DFT results

At the r²SCAN level, Cu9In4 with 18/36 of the Cu sublattice occupied by Ag and 8/16 of the In sublattice by Zn (remark: it fails the test of stability) shows a (V_compound − V_elements)/V_elements of -3.42 %, a formation enthalpy ΔH_f of -0.00943 eV/atom and an energy relative to competing phases of 0.052 eV/atom.
According to r²SCAN, orthorhombic SrCu10In in Pmmm, No. 47 has an energy above hull (E_hull) of 95 meV per atom, a cohesive energy of the solid of 3.60 eV per atom, a density of states at the Fermi level of 0.34 per eV per atom, a band-structure Sommerfeld coefficient γ_band of 9.5 mJ/(mol K²) and a ρ of 7.88 g/cm³.
At the r²SCAN level, tetragonal ThFeAsN in P4/nmm, No. 129 shows a phonon entropy at 50 K of 13.2 J/(mol K), a phonon entropy at 100 K of 39.6 J/(mol K), a phonon entropy at 200 K of 85.2 J/(mol K), a phonon entropy at 298 K of 118.0 J/(mol K), a phonon entropy at 600 K of 182.8 J/(mol K) and a phonon entropy at 1000 K of 232.8 J/(mol K).
According to r²SCAN, NiPdPtIn in F-43m has an energy above hull (E_hull) of 108 meV per atom, a cohesive energy of the solid of 4.52 eV per atom, a density of states at the Fermi level of 0.61 per eV per atom, a band-structure Sommerfeld coefficient γ_band of 5.76 mJ/(mol K²), a ρ of 12.97 g/cm³ and a formation energy with SOC of -0.294 eV per atom.
At the r²SCAN level, orthorhombic La4Ir3Cu in Pmm2, No. 25 shows an energy above hull (E_hull) of 23 meV per atom, a cohesive energy of the solid of 5.77 eV per atom, a density of states at the Fermi level of 0.58 per eV per atom, a band-structure Sommerfeld coefficient γ_band of 11.04 mJ/(mol K²), a ρ of 10.25 g/cm³ and a formation energy with SOC of -0.622 eV per atom.
At the r²SCAN+rVV10 level, amorphous Ge29As21Te42Se8 (remark: a learned potential made the glass) shows a phonon contribution to the entropy at 300 K of 5.26 k_B per atom and a ZPVE of 23.5 meV per atom.
According to r²SCAN, CoPd12In3 in P4/mmm has an energy above hull (E_hull) of 37 meV per atom, a cohesive energy of the solid of 4.17 eV per atom, a density of states at the Fermi level of 0.78 per eV per atom, a band-structure Sommerfeld coefficient γ_band of 29.6 mJ/(mol K²) and a ρ of 11.22 g/cm³.
According to r²SCAN, tetragonal K3Zn2F7 in I4/mmm, No. 139 has a constant-volume heat capacity at 50 K of 67 J/(mol K), a constant-volume heat capacity at 100 K of 164 J/(mol K), a constant-volume heat capacity at 200 K of 245 J/(mol K), a constant-volume heat capacity at 298 K of 271 J/(mol K), a constant-volume heat capacity at 600 K of 292 J/(mol K) and a constant-volume heat capacity at 1000 K of 296 J/(mol K).
According to r²SCAN, monoclinic La2Mg3Cu2 in C2/m, No. 12 has an energy above hull (E_hull) of 29 meV per atom, a cohesive energy of the solid of 3.11 eV per atom, a density of states at the Fermi level of 0.50 per eV per atom, a band-structure Sommerfeld coefficient γ_band of 8.26 mJ/(mol K²) and a ρ of 4.76 g/cm³.
At the PET-MAD, harmonic, on a structure that the potential relaxed and DFT didn't level, monoclinic Ga2IrO5 in C2/m, No. 12 shows an upper edge divided by lower edge of the lowest-frequency gap in the phonon spectrum computed with a machine-learning force field (1 without a gap) of 1.02, a vibrational zero-point energy calculated with a machine learning force field of 73.6 meV per atom and a vibrational entropy at 298 K from a machine-learning potential of 139.2 J/(mol K).
At the PBEsol+DMFT level, monoclinic Hf4VMoN4 in Cm, No. 8 shows a Sommerfeld coefficient of 12.52 mJ/(mol K²).
At the r²SCAN level, Ce2TaS6 in P21/c shows an energy above hull (E_hull) of 7 meV per atom, a cohesive energy of the solid of 5.51 eV per atom, a density of states at the Fermi level of 0.72 per eV per atom, a band-structure Sommerfeld coefficient γ_band of 15.21 mJ/(mol K²), a ρ of 5.38 g/cm³ and a formation energy with SOC of -1.778 eV per atom.
At the r²SCAN+rVV10 level, monoclinic YScIn2Te4 in P2/m, No. 10 shows an energy above hull (E_hull) of 27 meV per atom, a cohesive energy of the solid of 4.04 eV per atom, a density of states at the Fermi level of 0.07 per eV per atom, a band-structure Sommerfeld coefficient γ_band of 1.28 mJ/(mol K²), a ρ of 5.73 g/cm³ and a formation energy with SOC of -1.049 eV per atom.
At the r²SCAN level, SrTaIr2Al in I-4m2 shows an energy above hull (E_hull) of 53 meV per atom, a cohesive energy of the solid of 6.19 eV per atom, a density of states at the Fermi level of 0.67 per eV per atom, a band-structure Sommerfeld coefficient γ_band of 7.90 mJ/(mol K²), a ρ of 11.25 g/cm³ and a formation energy with SOC of -0.666 eV per atom.
At the r²SCAN level, PrAsSe in P4/nmm shows a density of states at the Fermi level of 0.14 per eV per atom, a band-structure Sommerfeld coefficient γ_band of 1.02 mJ/(mol K²) and a ρ of 6.61 g/cm³.
At the PBEsol+DMFT at 600 K with a fixed double counting level, Lu4V4GeSi3 in Amm2 (double counting: fixed, bands: pbesol, kelvin: 600) shows a proportion of states on the magnetic ions at the poorer edge of the DMFT band gap, defined as 0 if the gap is absent or set by a broad band of 0.00 % and an electronic heat capacity coefficient by DMFT of 43 mJ/(mol K²).
At the r²SCAN level, Ni2CuZn5 in I4/mmm shows an energy above hull (E_hull) of 35 meV per atom, a cohesive energy of the solid of 2.73 eV per atom, a density of states at the Fermi level of 0.39 per eV per atom, a band-structure Sommerfeld coefficient γ_band of 7.36 mJ/(mol K²) and a ρ of 8.58 g/cm³.
At the r²SCAN level, orthorhombic Zr4IrC2 in Cmcm, No. 63 shows an energy above hull (E_hull) of 50 meV per atom, a cohesive energy of the solid of 7.32 eV per atom, a density of states at the Fermi level of 0.34 per eV per atom, a band-structure Sommerfeld coefficient γ_band of 5.67 mJ/(mol K²), a ρ of 8.45 g/cm³ and a formation energy with SOC of -0.873 eV per atom.
According to r²SCAN, tetragonal CeNi2Sb2 in P4/nmm, No. 129 has an energy above hull (E_hull) of 0.0 meV per atom, a cohesive energy of the solid of 4.37 eV per atom, a density of states at the Fermi level of 0.49 per eV per atom, a band-structure Sommerfeld coefficient γ_band of 5.80 mJ/(mol K²), a ρ of 8.37 g/cm³ and a formation energy with SOC of -0.691 eV per atom.
According to r²SCAN+U, Ba3Fe2WO9 in P63mc has a phonon entropy at 50 K of 32 J/(mol K), a phonon entropy at 100 K of 105 J/(mol K), a phonon entropy at 200 K of 248 J/(mol K), a phonon entropy at 298 K of 360 J/(mol K), a phonon entropy at 600 K of 591 J/(mol K) and a phonon entropy at 1000 K of 776 J/(mol K).
At the r²SCAN+rVV10 level, amorphous 58.7Al2O3-41.3SiO2 (mol%) (remark: a learned potential made the glass) shows a phonon contribution to the entropy at 300 K of 1.60 k_B per atom and a ZPVE of 95.1 meV per atom.
According to r²SCAN, orthorhombic Sc4NbN5 in Immm, No. 71 has an energy above hull (E_hull) of 36 meV per atom, a cohesive energy of the solid of 6.67 eV per atom, a density of states at the Fermi level of 0.19 per eV per atom, a band-structure Sommerfeld coefficient γ_band of 4.4 mJ/(mol K²) and a ρ of 5.12 g/cm³.
According to PBEsol+DMFT, monoclinic Ga4NbO8 in C2/m, No. 12 (remark: doubtful: the k-mesh, or the interpolation on it, may be too coarse) has a Sommerfeld coefficient of 11.13 mJ/(mol K²).
At the r²SCAN level, hexagonal YbC6 in P63/mmc, No. 194 shows an energy above hull (E_hull) of 61 meV per atom, a cohesive energy of the solid of 6.88 eV per atom, a density of states at the Fermi level of 0.25 per eV per atom, a band-structure Sommerfeld coefficient γ_band of 4.13 mJ/(mol K²), a ρ of 5.70 g/cm³ and a formation energy with SOC of -0.058 eV per atom.
At the r²SCAN level, tetragonal ScHf2AgN in P4/mmm, No. 123 shows an energy above hull (E_hull) of 98 meV per atom, a cohesive energy of the solid of 5.74 eV per atom, a density of states at the Fermi level of 0.35 per eV per atom, a band-structure Sommerfeld coefficient γ_band of 4.10 mJ/(mol K²), a ρ of 10.21 g/cm³ and a formation energy with SOC of -0.857 eV per atom.
As measured, Mn2B (phase not stated) has a Sommerfeld coefficient of 13.761 mJ/(mol K²). According to PBEsol+DMFT, tetragonal dimanganese boride (Mn2B) in I4/mcm, No. 140 has a Sommerfeld coefficient of 6.537 mJ/(mol K²).
At the PBEsol+DMFT level, rhombohedral Hf3NbN3 in R3m, No. 160 shows a Sommerfeld coefficient of 3.745 mJ/(mol K²).
According to r²SCAN, Cr2CoB2 in Immm has an energy above hull (E_hull) of 71 meV per atom, a cohesive energy of the solid of 5.08 eV per atom, a density of states at the Fermi level of 0.83 per eV per atom, a band-structure Sommerfeld coefficient γ_band of 9.85 mJ/(mol K²) and a ρ of 6.96 g/cm³.
According to r²SCAN, cubic ZrCu2Zn in Fm-3m, No. 225 has a phonon entropy at 50 K of 15.6 J/(mol K), a phonon entropy at 100 K of 50.8 J/(mol K), a phonon entropy at 200 K of 106.8 J/(mol K), a phonon entropy at 298 K of 144.0 J/(mol K), a phonon entropy at 600 K of 212.0 J/(mol K) and a phonon entropy at 1000 K of 262.4 J/(mol K).
At the PBEsol+DMFT level, tetragonal YMnRuP2 in I-4m2, No. 119 shows a Sommerfeld coefficient of 7.420 mJ/(mol K²).
According to PBEsol+DMFT, rhombohedral SrNiCuZn in R3m, No. 160 has a Sommerfeld coefficient of 5.304 mJ/(mol K²).
At the r²SCAN level, La4Mn3RuSi4 in P-4m2 shows an energy above hull (E_hull) of 25 meV per atom, a cohesive energy of the solid of 4.84 eV per atom, a density of states at the Fermi level of 0.54 per eV per atom, a band-structure Sommerfeld coefficient γ_band of 15.4 mJ/(mol K²) and a ρ of 5.94 g/cm³.